DFT results

With GFN1-xTB (tight binding), we obtain for Ge6SiC (P3m1) ((0001) plane strained biaxially by +1.5%, remaining dimensions unchanged) a lowest optical phonon at the zone centre (negative if imaginary) of 40.11 cm⁻¹.
With r2SCAN+rVV10, we obtain for Ba2La2Se5 (Cmce) a rms displacement along one axis at 0 K (Ba) of 0.040 Å, a rms displacement along one axis at 0 K (La) of 0.037 Å and a rms displacement along one axis at 0 K (Se) of 0.045 Å.
With r2SCAN, we obtain for Ca2Pd3AgSb4 (P-4m2) a resistivity times mean free path along worst axis of 34.0 ×10⁻¹⁶ Ω m².
With r2SCAN+D3(BJ), we obtain for WOCl4 (P-1) a lowest optical phonon at the zone centre (negative if imaginary) of 38.12 cm⁻¹.
Calculations on LaScO3(001) with a Sb(0001) overlayer with r2SCAN+rVV10 with HSE06 band edges yield an electron barrier of 3.47 eV.
With r2SCAN + SOC, we obtain for BiS2 (bismuth disulfide) (C2/m) (remark: The undoped crystal's own electrons and holes change the coefficient by 10 μV/K or more up to 10¹⁸ per cm³ at 900 K, and the second set's often at heavier doping and lower temperature too. Those values hang on the gap, and on giving electrons and holes the same relaxation time. r2SCAN usually makes a gap too narrow. HSE06 gives these bands a gap of 1.47 eV) a undoped conductivity over relaxation time (best conducting, 600 K) of 0.00085 ×10¹⁸ per Ω m s, a undoped conductivity over relaxation time (best conducting, 900 K) of 0.050 ×10¹⁸ per Ω m s, a undoped conductivity over relaxation time (second, 600 K) of 0.00035 ×10¹⁸ per Ω m s, a undoped conductivity over relaxation time (second, 900 K) of 0.020 ×10¹⁸ per Ω m s, a undoped conductivity over relaxation time (third, 600 K) of 0.00017 ×10¹⁸ per Ω m s and a undoped conductivity over relaxation time (third, 900 K) of 0.012 ×10¹⁸ per Ω m s.
With r2SCAN, we obtain for Na2ZrGeSe4 (P2/m) an energy above hull of 35 meV/atom, a cohesive energy of 3.92 eV/atom and a density of 4.63 g/cm³.
With vdW-DF-C09, we obtain for CdZn2STe2 (I-4m2) (-1.5% axial strain in the [001] direction) a lowest optical phonon at the zone centre (negative if imaginary) of 26.74 cm⁻¹.